Simulation summary

ScCo on 4H-SiC(000-1) by DFT (r2SCAN) -> interfacial energy per unit area (γ_int) 2.14 J/m2
CrCo2 (Cmcm), (001) in-plane biaxial strain of +2% by hybrid DFT (HSE06) -> calculated energy gap 0.00 eV
AuAg2Zn (I4/mmm) by TM -> average volume per atom 16.1 Å3/atom
lead iodate (Pbcn) by r2SCAN+rVV10 shifted to the HSE06 gap -> refractive index na at 589 nm 2.23, index of refraction along b at a wavelength of 589 nm 2.28, refractive index at 589 nm for light polarized along c 2.25